alpha-strontium carbodiimide / r²SCAN / m_e*: 0.66 m0
C16H28N2NiO8 (P-1) / r²SCAN+rVV10 / N magnetic moment: 0.05 μB / Ni magnetic moment: 1.61 μB